Simulation summary

With r2SCAN with HSE06 band edges, we obtain for interstitial Ag in Ag3BiO3 (space group I41) (in equilibrium with the phases into which the crystal would decompose) (remark: further charges may be stable) a formation energy with Fermi level in mid gap of 1.41 eV.

Calculations on Ni incorporated on the Bi sublattice (Ni$_\text{Bi}$) in monoclinic bismuth selenide (space group C2/m, no. 12) (4i, frac. coords. 0.02 0 0.29, growth conditions minimizing the defect's E$_{form}$) with r2SCAN+rVV10 with HSE06 band edges yield a formation energy with Fermi level in mid gap of 1.14 eV.

Calculations on N incorporated on the O sublattice (N$_\text{O}$) in beta-BaHfP$_{2}$O$_{8}$ (6i, frac. coords. 0.18 0.82 0.33, growth conditions minimizing the defect's E$_{form}$) with r2SCAN with HSE06 band edges (remark: The perfect crystal gains by a distortion that a defect or a carrier set off in another calculation, so it is probably unstable at 0 K, and these numbers are for the undistorted form) yield a formation energy with Fermi level in mid gap of 1.80 eV.

With r2SCAN+rVV10 with HSE06 band edges, we obtain for Si incorporated on the Ga sublattice (Si$_\text{Ga}$) in monoclinic Al$_{2}$GaSb$_{3}$ (space group Cc, no. 9) (at the chemical potential limit most favorable to the defect) a formation energy with Fermi level in mid gap of 0.95 eV.

Calculations on the point defect N_Te in SbSiTe3 (space group R-3, No. 148) (at the defect's most favorable μ limit) with r2SCAN+rVV10 with HSE06 band edges yield a formation energy with Fermi level in mid gap of 2.76 eV.

With r2SCAN+rVV10 with HSE06 band edges, we obtain for interstitial H in Ca3In2As4 (space group Pnnm) (in the growth that favours it most) a formation energy with Fermi level in mid gap of 1.60 eV.

With r2SCAN with HSE06 band edges, we obtain for the H interstitial (H$_\text{i}$) in monoclinic VSr$_{2}$N$_{3}$ (space group C2/c, no. 15) (at the chemical potential limit most favorable to the defect) a formation energy with Fermi level in mid gap of 0.65 eV.

With r2SCAN+rVV10 with HSE06 band edges, we obtain for In incorporated on the Sn sublattice (In$_\text{Sn}$) in monoclinic SnBiBS$_{4}$ (space group P2$_{1}$, no. 4) (at the chemical potential limit most favorable to the defect) (remark: further charges may be stable) a formation energy with Fermi level in mid gap of 0.94 eV.